Simulation summary

crystal	space group	theory	result
SiTi3N2	Amm2	PET-OMat-S (machine-learned potential)	lowest optical phonon at the zone centre (negative if imaginary) 72.23 cm⁻¹
NbAuAl	Cmcm	r²SCAN	density 10.67 g/cm³; cohesive energy 4.88 eV/atom; states at Fermi level 0.46 per eV per atom